* tetragonal ordered InAs0.5Sb0.5 (space group P4/nmm): GGA-PBEsol volume 25.5 Å³ per atom
* rock-salt ScN, O_{N}: DD-RSH-CAM (remark: further charges may be stable) transition level above valence band (+1/0) 0.95 eV, transition level below conduction band (+1/0) 0.00 eV
* LaRu2(100) on a hexagonal gallium nitride (11-20) substrate: r²SCAN+rVV10 with HSE06 band edges (remark: this method failed a lab check: a barrier's change between two metals on one substrate) electron barrier 1.22 eV, hole barrier 1.98 eV
* cubic ordered Cd0.75Zn0.25Se (space group P-43m): HSE magnetic moment 0.00 μB per atom